## Ra4CoRe2O12 in R-3m
r²SCAN+U shifted to the HSE06 gap results
ordinary index no at 589 nm (E ⊥ c): 2.45
refractive index for 589 nm light polarised parallel to the c-axis: 2.42

## C8H8Br2O in P21
r²SCAN+rVV10 shifted to the HSE06 gap results
refractive index along the b axis at 589 nm: 1.77
n(589 nm) at 41° from the a axis: 1.84
RI at 589 nm (37° from the c axis): 1.96

## Li2Ti2Pt2GaAl in P-4m2
r²SCAN shifted to the HSE06 gap results
ordinary index no at 589 nm (E ⊥ c): 6.41
refractive index for 589 nm light polarised parallel to the c-axis: 6.45

## Tl2SeOF4 in Cmcm
r²SCAN+rVV10 shifted to the HSE06 gap results
na(589 nm): 1.99
refractive index along the b axis at 589 nm: 1.89
refractive index for 589 nm light polarised parallel to the c-axis: 2.01

## K2TlAcO4 in P2/m
r²SCAN shifted to the HSE06 gap results
RI at 589 nm (close to the ab-plane normal): 2.03
n(589 nm) at 4° from the a axis: 2.15
refractive index along the b axis at 589 nm: 2.17

## C12H14CoLiN10O2 in C2/c
r²SCAN+rVV10 shifted to the HSE06 gap results
refractive index along the b axis at 589 nm: 1.55
RI at 589 nm (55° from the c axis): 1.67
n(589 nm) at 31° from the a axis: 1.70

## Cs2NiIrO6 in P-3m1
r²SCAN+U shifted to the HSE06 gap results
ordinary index no at 589 nm (E ⊥ c): 2.36
refractive index for 589 nm light polarised parallel to the c-axis: 3.09

## RbPb2LaBr8 in P2/m
r²SCAN+rVV10 shifted to the HSE06 gap results
RI at 589 nm (34° from the c axis): 1.98
n(589 nm) at 35° from the a axis: 2.05
refractive index along the b axis at 589 nm: 2.06

## C4H12O6P2 in P-1
r²SCAN+rVV10 shifted to the HSE06 gap results
RI at 589 nm (close to the ab-plane normal): 1.55
n(589 nm) at 8° from the a axis: 1.56
refractive index at 589 nm for light polarized at 5° to b: 1.59

## C14H12O5 in P-1
r²SCAN+rVV10 shifted to the HSE06 gap results
refractive index at 589 nm for light polarized at 32° to b: 1.57
RI at 589 nm (12° from the c axis): 1.89
n(589 nm) at 51° from the a axis: 2.09

## C14H12MnN2O4S in P-1
r²SCAN+rVV10 shifted to the HSE06 gap results
n(589 nm) at 31° from the a axis: 1.60
RI at 589 nm (18° from the c axis): 1.89
refractive index at 589 nm for light polarized at 38° to b: 1.97

## neptunium triiodide (NpI3) in Cmcm
r²SCAN+rVV10 shifted to the HSE06 gap results
na(589 nm): 2.53
refractive index along the b axis at 589 nm: 2.29
refractive index for 589 nm light polarised parallel to the c-axis: 2.41

## AgGeO3 in Pmma
r²SCAN+rVV10 shifted to the HSE06 gap results
na(589 nm): 2.98
refractive index along the b axis at 589 nm: 4.56
refractive index for 589 nm light polarised parallel to the c-axis: 2.09

## Cd2(PO4)(OH) in P-1
r²SCAN shifted to the HSE06 gap results
RI at 589 nm (26° from the c axis): 1.68
n(589 nm) at 19° from the a axis: 1.71
refractive index at 589 nm for light polarized at 27° to b: 1.72

## CsPuTe2 in R-3m
r²SCAN+rVV10 shifted to the HSE06 gap results
ordinary index no at 589 nm (E ⊥ c): 2.96
refractive index for 589 nm light polarised parallel to the c-axis: 2.40

## (NO2)BF4 in P21/c
r²SCAN+rVV10 shifted to the HSE06 gap results
n(589 nm) at 50° from the a axis: 1.35
refractive index along the b axis at 589 nm: 1.40
RI at 589 nm (37° from the c axis): 1.65

## Zr2Br3Cl3 in P-62m
r²SCAN+rVV10 shifted to the HSE06 gap results
ordinary index no at 589 nm (E ⊥ c): 2.01
refractive index for 589 nm light polarised parallel to the c-axis: 0.81

## gadolinium titanate (Gd2Ti2O7) in Cmc21
r²SCAN shifted to the HSE06 gap results
na(589 nm): 2.20
refractive index along the b axis at 589 nm: 2.21
refractive index for 589 nm light polarised parallel to the c-axis: 2.20
measured: Gd2Ti2O7 (Fd-3m): refractive index 2.34 (film, approximate)

## C6H18Cl4CoN2 in P-1
r²SCAN+rVV10 shifted to the HSE06 gap results
refractive index at 589 nm nearly normal to the ac plane: 1.57
n(589 nm) at 21° from the a axis: 1.58
RI at 589 nm (23° from the c axis): 1.59

## Li2CeBiS4 in P2/m
r²SCAN shifted to the HSE06 gap results
index of refraction at 589 nm approximately perpendicular to the bc-plane: 2.44
RI at 589 nm (3° from the c axis): 2.54
refractive index along the b axis at 589 nm: 2.57

## Cs2PoBr2Cl4 in I4/mmm
r²SCAN+rVV10 shifted to the HSE06 gap results
ordinary index no at 589 nm (E ⊥ c): 2.03
refractive index for 589 nm light polarised parallel to the c-axis: 2.19

## RbBeCl3 in Cmc21
r²SCAN+rVV10 shifted to the HSE06 gap results
na(589 nm): 1.67
refractive index along the b axis at 589 nm: 1.65
refractive index for 589 nm light polarised parallel to the c-axis: 1.66

## Rb2GeOSeS in C2/m
r²SCAN+rVV10 shifted to the HSE06 gap results
refractive index along the b axis at 589 nm: 1.78
RI at 589 nm (53° from the c axis): 1.89
n(589 nm) at 12° from the a axis: 2.06

## CsNa3PbO4 in P-1
r²SCAN shifted to the HSE06 gap results
refractive index at 589 nm for light polarized at 37° to b: 1.89
index of refraction at 589 nm approximately perpendicular to the bc-plane: 1.90
RI at 589 nm (31° from the c axis): 1.91